Computed values

Compound, Symmetry, Method, Result
hcp Ti, -, CHGNet 0.3.0 (machine-learned potential), unit-cell volume (2 atoms) 34.87 Å³
ZnLaAg2, R-3m, PET-OMAD-S (machine-learned potential), unit cell volume (hexagonal axes) 265.2 Å³; number of formula units Z 3
rhombohedral AlSr2SbO6, R3, HSE06, "cell volume (hexagonal axes, 30 atoms) 401.4 Å³; volume per atom 13.38 Å³"
rhombohedral AlAu2NaF6, R-3, HSE06, unit-cell volume (hexagonal axes) 398.6 Å³; number of formula units Z 3
orthorhombic AlAu2MgCa, F222, MS1, unit-cell volume (20 atoms) 423.6 Å³
cubic Ru2HfGe, Fm-3m, r2SCAN+SOC, unit-cell volume 239.8 Å³; number of atoms in the cell 16; volume per atom 14.99 Å³
monoclinic HfCaRb2O4, P2/c, r2SCAN, volume of the unit cell (Z = 2) 256.3 Å³; volume per atom 16.02 Å³
orthorhombic Al5N3O3, Pmm2, r2SCAN, conventional cell volume (11 atoms) 124.1 Å³